melt-quenched amorphous Ni–Ti–Nb–Zr (59 at.% Ni, 25 at.% Ti, 9 at.% Nb and 7 at.% Zr) by DFT (r2SCAN) (remark: a learned potential made the glass) => DOS at the Fermi level 0.81 per eV per atom, noninteracting Sommerfeld coefficient 2.3 ×10⁻⁴ k_B/K per atom